Calculated properties

| compound | symmetry | case | method | remark | result |
|---|---|---|---|---|---|
| Ag2OF | Imma | - | r²SCAN | - | mean atoms-in-molecules (AIM) basin volume for Ag 16.2 Å³; mean atoms-in-molecules (AIM) basin volume for O 11.8 Å³; mean atoms-in-molecules (AIM) basin volume for F 11.6 Å³ |
| Ni2GaO4 | I4_1/amd | substitutional cobalt impurity at the nickel site, 1-in-8 replacement | AM05 | - | DOS within ~0.4 eV of EF 0.530 states/eV per atom; spin polarization P close to the Fermi level 47.70 %; net spin magnetic moment per cell 11 Bohr magnetons; largest local magnetic moment (spin contribution) 1.265 Bohr magnetons |
| hexagonal CrSi2(10-10) with a cubic InSb(100) overlayer | - | - | r2SCAN+rVV10 | - | shortest film–substrate distance 2.64 angstrom |
| PoSe2 | P-3m1 | temperature: 300, bands: hse06, carriers: electrons, doping: 19 | strained cells' levels (r2SCAN, without spin-orbit coupling) | - | electron DP constant 5.2 eV |
| TaW | Cmmm | - | r²SCAN | - | Fermi-level DOS including spin-orbit effects 0.76 per eV per atom; cohesive energy including spin-orbit coupling 7.62 eV/atom |
| MgGeSb2 | I-42d | Ge vacancy, in the growth that favours it most | r2SCAN+rVV10 with HSE06 band edges | further charges may be stable | defect formation energy with EF halfway between the VBM and CBM 1.31 eV |
| Al4SbAs3 | P-43m | Mn on Al's site | r2SCAN+rVV10 with HSE06 band edges | - | N_unpaired (q = 0) 4; N_unpaired (q = -1) 5 |
| LuPdSn | P-62m | - | r²SCAN | - | mass per unit volume 10.64 g/cm³; E_hull (compound itself excluded from the hull) -99 meV/atom; atomisation energy per atom 4.82 eV/atom; DOS at EF 0.38 per eV per atom |